Within r2SCAN+rVV10, BrCs4FO in P2_1/m, no. 11 is found to have a nearest-neighbour bond length d(Cs–F) of 2.69 Å, a nearest-neighbour bond length d(Cs–O) of 2.71 Å and a nearest-neighbour bond length d(Cs–Br) of 3.62 Å.

Within r2SCAN+rVV10, Br8Cd2Pt in C2/m, no. 12 is found to have a nearest-neighbour bond length d(Pt–Br) of 2.49 Å and a nearest-neighbour bond length d(Cd–Br) of 2.54 Å.

YZn5 in P6/mmm, no. 191 was studied in r²SCAN, where its dNN(Zn–Zn) equals 2.44 Å and its nearest-neighbour bond length d(Y–Zn) equals 3.13 Å.

FeMn3V4 in Pmmm, no. 47 was studied in r²SCAN, where its nearest-neighbour bond length d(V–Fe) equals 2.56 Å and its nearest-neighbour bond length d(V–Mn) equals 2.58 Å.

Within r2SCAN+rVV10, HgKSbTe3 in Cmc2_1, no. 36 is found to have a nearest-neighbour bond length d(Hg–Te) of 2.79 Å, a nearest-neighbour bond length d(Sb–Te) of 2.92 Å and a nearest-neighbour bond length d(K–Te) of 3.56 Å.

Cs3H6RbTl2 in P-3m1, no. 164 was studied in r2SCAN+rVV10, where its nearest-neighbour bond length d(Tl–H) equals 2.01 Å, its nearest-neighbour bond length d(Rb–H) equals 2.73 Å and its nearest-neighbour bond length d(Cs–H) equals 3.28 Å.

Within r²SCAN, PtRu3Y4 in P4/mmm, no. 123 is found to have a nearest-neighbour bond length d(Y–Ru) of 2.94 Å and a nearest-neighbour bond length d(Y–Pt) of 2.97 Å.

Within r²SCAN, BaNi2Zn in Pmma, no. 51 is found to have a nearest-neighbour bond length d(Ni–Zn) of 2.39 Å, a dNN(Ni–Ni) of 2.43 Å and a nearest-neighbour bond length d(Ba–Ni) of 2.95 Å.